Calculated properties

CeMnAsO [P4/nmm], at 300 K / r2SCAN / κ_L 8.3 W/m·K / lattice thermal conductivity κ_l in the absence of isotopic disorder 8.3 W/m·K / lattice contribution to the thermal conductivity with 100 nm grains 5.3 W/m·K / lattice component of thermal diffusivity 4.1 mm²/s / ρc_v 2.04 MJ/(m³ K) / heat-capacity-weighted anharmonic linewidth (% of frequency) 1.5
Zn2SnSiP4 [I-4], at 600 K / r2SCAN / phonon thermal conductivity along the a axis 13 W/m·K / κ_lat (b axis) 13 W/m·K / lattice thermal conductivity κ_l in the c direction 12 W/m·K
SrFe2(SeO3)4 [P2/m], at 300 K / r²SCAN+U / phonon thermal conductivity along the a axis 2.8 W/m·K / κ_lat (b axis) 4.5 W/m·K / lattice thermal conductivity κ_l in the c direction 2.9 W/m·K
hexagonal BaBr2 [P-62m], at 300 K / r²SCAN+rVV10 / κ_L 0.60 W/m·K / lattice thermal conductivity κ_l in the absence of isotopic disorder 0.60 W/m·K / lattice contribution to the thermal conductivity with 100 nm grains 0.54 W/m·K / lattice component of thermal diffusivity 0.49 mm²/s / ρc_v 1.22 MJ/(m³ K) / heat-capacity-weighted anharmonic linewidth (% of frequency) 5.4
Na3BiMg2O6 [C2/m], temperature: 600 K / r2SCAN / phonon thermal conductivity along the a axis 3.5 W/m·K / κ_lat (b axis) 3.2 W/m·K / lattice thermal conductivity κ_l in the c direction 2.3 W/m·K
CaFe2O4-type calcium gallate, temperature: 300 K / r2SCAN / κ_L 7.8 W/m·K / lattice thermal conductivity κ_l in the absence of isotopic disorder 7.9 W/m·K / lattice contribution to the thermal conductivity with 100 nm grains 5.9 W/m·K / lattice component of thermal diffusivity 2.5 mm²/s / ρc_v 3.11 MJ/(m³ K) / heat-capacity-weighted anharmonic linewidth (% of frequency) 2.2
scandium sesquisulfide [R-3], temperature: 600 K / r2SCAN / phonon thermal conductivity along the a axis 3.3 W/m·K / κ_lat (b axis) 3.3 W/m·K / lattice thermal conductivity κ_l in the c direction 2.2 W/m·K
HfNI [R-3m], at 600 K / r²SCAN+rVV10 / phonon thermal conductivity along the a axis 8.8 W/m·K / κ_lat (b axis) 8.8 W/m·K / lattice thermal conductivity κ_l in the c direction 0.66 W/m·K
Ba3Ir(CN)3 [P63/m], temperature: 300 K / r2SCAN / κ_L 2.0 W/m·K / lattice thermal conductivity κ_l in the absence of isotopic disorder 2.0 W/m·K / lattice component of thermal diffusivity 1.3 mm²/s / ρc_v 1.47 MJ/(m³ K)
Cd2SnSiAs4 [I-42m], temperature: 600 K / r²SCAN+rVV10 / κ_L 2.5 W/m·K / lattice thermal conductivity κ_l in the absence of isotopic disorder 2.5 W/m·K / lattice contribution to the thermal conductivity with 100 nm grains 1.6 W/m·K / lattice component of thermal diffusivity 1.6 mm²/s / ρc_v 1.58 MJ/(m³ K) / heat-capacity-weighted anharmonic linewidth (% of frequency) 2.9
RbCuGaF6 [C2], temperature: 300 K / r2SCAN / phonon thermal conductivity along the a axis 1.5 W/m·K / κ_lat (b axis) 1.6 W/m·K / lattice thermal conductivity κ_l in the c direction 0.83 W/m·K
cobalt metastannate [R3c], temperature: 300 K / r²SCAN+U / κ_L 14 W/m·K / lattice thermal conductivity κ_l in the absence of isotopic disorder 14 W/m·K / lattice contribution to the thermal conductivity with 100 nm grains 7.4 W/m·K / lattice component of thermal diffusivity 4.9 mm²/s / ρc_v 2.85 MJ/(m³ K) / heat-capacity-weighted anharmonic linewidth (% of frequency) 1.6